We ran MS1 on Sc5SiSe3S (Cm) (remark: doubtful: it includes the strain energy of another functional's geometry) and found that its energy of mixing ΔE_mix (reference states: Sc5SiSe4 and Sc5SiS4, both in space group I4/m) is 6.769 meV/atom.